Simulation summary

Compound & Symmetry & Case & Method & Input bandgap (HSE06+SOC) [eV] \\
\hline
Zn$_{3}$MoN$_{4}$ & No. 31 & - & r2SCAN's bands fitted to HSE06's (with spin-orbit coupling) & 3.28 \\
Cs2NiO4 & Pnma & temperature: 600, bands: hse06, carriers: holes, doping: 19 & r2SCAN's bands fitted to HSE06's (with spin-orbit coupling) & 2.54 \\
CuAu-type In$_{0.5}$Ga$_{0.5}$As & - & - & r2SCAN's bands fitted to HSE06's (with spin-orbit coupling) & 0.59 \\
SbAsTe$_{3}$ & No. 160 & temperature: 600, bands: hse06, carriers: holes, doping: 19 & r2SCAN's bands fitted to HSE06's (with spin-orbit coupling) & 0.14 \\